Simulation summary

At the PET-MAD, anharmonic (SCPH), static frequency at 300 K, on a structure that the potential relaxed and DFT didn't level, molybdenum(VI) oxide (space group R3c) (temperature: 300) shows a lowest static optical phonon frequency at Γ (SCPH, ML potential, 300 K) of 90 cm^-1.